DFT results

* CrIn₂SbO₈ in Cmmm: r²SCAN-L (remark: doubtful: the gap is so narrow that the bands may be inverted) mean electron effective mass 1.04 electron masses
* Cd4MgSTe4 in R3m: HSE mean electron effective mass 0.15 electron masses
* Ti4VO8 in P1: r²SCAN+U mean electron effective mass 2.50 electron masses
* TaC10N2H10Cl4 in C2/m: r²SCAN+rVV10 mean electron effective mass 12.00 electron masses
* CdTcF₆ in R3̄: r²SCAN mean electron effective mass 4.10 electron masses
* C₁₈H₁₆BNO₄ in Cc: r²SCAN+rVV10 mean electron effective mass 31.00 electron masses
* C₆H₁₈N₂O₆P₂ in P2₁/c: r²SCAN+rVV10 mean electron effective mass 1.10 electron masses
* Ca₃MgTe₄O₁₆ in C2: mBJ mean electron effective mass 0.67 electron masses
* Ba2In5P5 in Pnma: r²SCAN+rVV10 mean electron effective mass 0.49 electron masses
* SiAs₄Te₇ in P3̄m1: r²SCAN+rVV10 mean electron effective mass 0.12 electron masses
* KYTi₂O₆ in C2/c: r²SCAN mean electron effective mass 5.90 electron masses
* Rb3BiSc2Se6 in C2/m: r²SCAN+rVV10 mean electron effective mass 1.50 electron masses
* CeOF in P4/nmm: r²SCAN+U mean electron effective mass 13.00 electron masses
* PbTaNbV₂O₁₁ in R3m: r²SCAN mean electron effective mass 0.94 electron masses
* NaO2Br in C2/c: v2-sregTM mean electron effective mass 0.75 electron masses
* MgCd₂Zn₃Se₆ in P3m1: GGA-PBEsol mean electron effective mass 0.09 electron masses